Simulation summary

crystal	symmetry	theory	lightness (L*)	a* value	b* (CIELAB color)	C*_ab
Sr3Al5	P63/mmc	DFT-r2SCAN	79	-1	1	1
NbNaB4	P6/mmm	DFT-r2SCAN	73	1	6	6
In5Ir9B4	P-62m	DFT-r2SCAN	77	2	5	5
Sn3Ca	Pm-3m	DFT-r2SCAN	94	-1	3	3
InMg2Si	P21/m	DFT-r2SCAN	84	-3	-4	5
Sc4CO3	Pm-3m	DFT-r2SCAN	59	36	11	38
GaZn2Rh4Mg	P4/mmm	DFT-r2SCAN	75	-1	-2	2
CaCu5-type Pt5Nd	-	DFT-r2SCAN	84	-3	5	6